Simulation summary

Crystal	Space group	Theory	Result
tetragonal Pt5CdSb	P4/mmm	r2SCAN meta-GGA	average Pt Bader charge -0.35 e; average Cd Bader charge 0.78 e; average Sb Bader charge 0.98 e
hexagonal Sr2PdSi3	P6/mmm	r2SCAN meta-GGA	CIELAB lightness L* 68; colour parameter a* -7; CIELAB b* 3; chroma (C*ab) 8